DFT results

Task: estimate the HSE06 + spin-orbit coupling result for conduction electrons in Ag3Rh(PO4)2 [C2/m].
Answer: thermoelectric power at 300 K and a carrier density of 1e+18 cm⁻³ -418 μV/K, thermoelectric power at 300 K and a carrier density of 1e+19 cm⁻³ -227 μV/K, thermoelectric power at 300 K and a carrier density of 1e+20 cm⁻³ -84 μV/K and thermoelectric power at 300 K and a carrier density of 1e+21 cm⁻³ -69 μV/K

Q: What does r2SCAN + spin-orbit coupling give for holes in wolframite-type ScNbO4 [P2/c]?
A: The thermoelectric power at 300 K and a carrier density of 1e+18 cm⁻³ is 749 μV/K, the thermoelectric power at 300 K and a carrier density of 1e+19 cm⁻³ is 551 μV/K, the thermoelectric power at 300 K and a carrier density of 1e+20 cm⁻³ is 354 μV/K and the thermoelectric power at 300 K and a carrier density of 1e+21 cm⁻³ is 172 μV/K.